First-principles data

compound, space group, case, method, remark, result, experiment
TaNiF6, Fm-3m, -, PET-OMat-S (machine-learned potential), doubtful: the cell is unstable against strain in DFT, "speed of sound (longitudinal, polycrystalline) 3.468 km/s; polycrystalline transverse sound velocity 1.136 km/s; Debye temperature ΘD from the average sound velocity 147.3 K", -
Ru2HfSi, Fm-3m, holes, HSE06+SOC, -, thermoelectric power at 600 K and a carrier density of 1e+18 cm⁻³ 446 μV K⁻¹; thermoelectric power at 600 K and a carrier density of 1e+19 cm⁻³ 257 μV K⁻¹; thermoelectric power at 600 K and a carrier density of 1e+20 cm⁻³ 106 μV K⁻¹, -
ML WS2 on a TiC(100) electrode, -, -, r2SCAN+rVV10, -, unrelaxed work of separation W_sep 0.422 J m-2; interlayer distance 3.196 Å; contact work function 4.661 eV; vacuum level change (sheet-covered minus bare surface) -0.044 eV, -
InMn2AgTe4, I-42m, -, mBJ, -, "calculated direct gap Eg,dir 1.806 eV", -
Y2Ag2TeSe3, Cm, holes, r2SCAN+SOC, -, maximum PF/τ at 300 K with a Seebeck coefficient of at least 100 μV/K in magnitude 2.6 ×10¹⁰ W/(m K² s); maximum PF/τ at 600 K with a Seebeck coefficient of at least 100 μV/K in magnitude 7.5 ×10¹⁰ W/(m K² s), -
Pd5Ge2Si3, P4/mmm, on the lattice of Ru5Ge2Si3, HSE12s, -, calculated band gap 0.00 eV, -
RhSi/Si(110) stack, -, -, r2SCAN with HSE06 band edges, this method failed its lab check, Ec − EF at the interface 0.65 eV; EF − Ev at the interface 0.46 eV, "RhSi on Si: Schottky barrier for electrons = 0.69 eV (n-type), Schottky barrier for holes = 0.34 eV (p-type)"
SrPd2(111) contact on CuAlS2(103), -, -, r2SCAN+rVV10 with HSE06 band edges, this method failed a lab check: a barrier's change between two metals on one substrate, Ec − EF at the interface 1.86 eV; EF − Ev at the interface 1.27 eV, -
Al2PtPd9, P4/mmm, -, r2SCAN meta-GGA, -, resistivity–mean free path product along the worst axis 16.7 ×10⁻¹⁶ Ω m², -
InRhHf, P-62m, -, r2SCAN meta-GGA, -, N(EF) with SOC 0.48 per eV per atom, -
AlAuTi2, P4/mmm, -, r2SCAN meta-GGA, -, N_3d(EF) of Ti in states/(eV·Ti atom) 0.78; N_5d(EF) of Au in states/(eV·Au atom) 0.11; N_3p(EF) of Al in states/(eV·Al atom) 0.24, -
B4C, Cm, -, "PBEsol, Reuss's bound at 300 K, on the crystal relaxed again in that", -, incompressibility 235 GPa, "B4C (rhombohedral, R-3m): bulk modulus = 254 GPa (298 K)"